HSE06 run on Ga27As26N in P1 finished: cell volume V = 1209 Å³, number of atoms in the cell = 54
r2SCAN run on In5Ge3 in P21/c finished: cell volume V = 1635 Å³, number of atoms in the cell = 64
MACE-MPA-0 (machine-learned potential) run on antiperovskite Fe3NiN finished: unit cell volume (5 atoms) = 52.65 Å³, volume per atom = 10.53 Å³
r2SCAN run on Hf3V2Ge3 in P63/mcm finished: unit cell volume = 269.8 Å³, number of atoms in the cell = 16
PET-MAD-S 1.6 (machine-learned potential) run on In2GaP2As in P-3m1 finished: conventional cell volume = 120.5 Å³, number of formula units Z = 1
MACE-MPA-0 (machine-learned potential) run on LaBiS3 in P3m1 finished: volume of the conventional unit cell (5 atoms) = 131.4 Å³
r2SCAN+rVV10 run on BaAg2AuBr8 in P-1 finished: unit cell volume = 370.8 Å³, number of atoms in the cell = 12
MACE-MPA-0 (machine-learned potential) run on RbEuS2 in R-3m finished: unit cell volume (hexagonal axes) = 361.2 Å³, number of atoms in the cell = 12